Computed values

OsO2 in P42/mnm / r²SCAN / volume of the conventional unit cell (Z = 2) 64.50 Å³ / volume per atom 10.75 Å³
Ca3Cu4MgN4 in P-4m2 / r²SCAN / volume of the conventional unit cell (12 atoms) 172.2 Å³
AuCsCl<sub>6</sub> in #166 / r2SCAN+rVV10 / volume of the conventional unit cell (hexagonal axes, Z = 3) 684.2 Å³
Ca4LaYN4 in P2/m / GGA-PBEsol / volume of the conventional unit cell (10 atoms) 205.3 Å³
Pb<sub>4</sub>O<sub>7</sub> in #2 / HSE / volume of the conventional unit cell 395.1 Å³ / number of atoms in the cell 22
LiNaB<sub>12</sub>C<sub>2</sub> in #6 / r²SCAN / volume of the conventional unit cell 123.5 Å³ / number of formula units Z 1 / volume per atom 7.716 Å³
B8N7Sb in Fmm2 / GFN1-xTB (tight binding) / volume of the conventional unit cell 652.6 Å³ / number of formula units Z 4 / volume per atom 10.20 Å³
AlCsO<sub>2</sub> in #141 / M06-SX / volume of the conventional unit cell 266.9 Å³ / number of atoms in the cell 16 / volume per atom 16.68 Å³
NiRu<sub>2</sub>Ti in #123 / r2SCAN+rVV10 / volume of the conventional unit cell (Z = 1) 52.04 Å³
ZnCu<sub>2</sub>GeSTe<sub>3</sub> in #38 / SOGGA11 (remark: doubtful: it relaxed to a cell whose proportions differ from the given one's by over 8%) / volume of the conventional unit cell 790.4 Å³ / number of atoms in the cell 32 / volume per atom 24.70 Å³
Sn<sub>2</sub>Na<sub>3</sub>ClF<sub>6</sub> in #167 / B3LYP / volume of the conventional unit cell (hexagonal axes) 1337 Å³ / number of formula units Z 6
Na2Mg2F7 in Fd-3m / r²SCAN / volume of the conventional unit cell (88 atoms) 1080 Å³ / volume per atom 12.27 Å³
Ir<sub>2</sub>Ti<sub>4</sub>Si<sub>3</sub>Ge in #71 / r²SCAN / volume of the conventional unit cell 592.6 Å³ / number of atoms in the cell 40
Ru<sub>2</sub>W in #141 / r2SCAN+rVV10 / volume of the conventional unit cell (24 atoms) 341.3 Å³ / volume per atom 14.22 Å³
In<sub>2</sub>Ag<sub>3</sub>Ca in #12 / r²SCAN / volume of the conventional unit cell 527.8 Å³ / number of formula units Z 4
LiAg4 in Immm / HSE12 / volume of the conventional unit cell (Z = 2) 173.1 Å³